ScAl(BO3)2 (R-3) (at T = 300 K) was studied in r²SCAN, where its lattice thermal conductivity along the a axis equals 23 W/mK, its κ_L,b equals 23 W/mK and its κ_L along c equals 20 W/mK. CuGaGeTe4 (I-4) (at T = 600 K) was studied in r2SCAN+rVV10, where its lattice thermal conductivity along the a axis equals 2.4 W/mK, its κ_L,b equals 2.4 W/mK and its κ_L along c equals 2.2 W/mK. Within r²SCAN, CrUSe3 (Pnma) (at 300 K) is found to have a phononic part of the thermal conductivity of 1.2 W/mK, a monoisotopic lattice thermal conductivity of 1.2 W/mK, a κ_L at 100 nm grain size of 0.95 W/mK, a thermal diffusivity of the lattice of 0.67 mm²/s, an isochoric heat capacity Cv of 1.75 MJ/(m³ K) and an anharmonic phonon linewidth as a percentage of phonon frequency (weighted by heat capacity) of 2.5. CsV(SO4)2 (P-3) (at 300 K) was studied in r2SCAN+U, where its κ_L along c equals 0.93 W/mK.